Simulation summary

* TiVO4 (Pmc21, no. 26): SevenNet-0 (machine-learned potential) cell volume V (Z = 2) 202.9 Å³